## Ti2Pd2In (P4/mbm), (100) surface, 11.0 Å film
DFT-PBEsol results
work function φ: 3.9 eV

## S53W26 (Pm, monoclinic)
DFT-HSE06 results
theoretical minimum direct band gap: 1.72 eV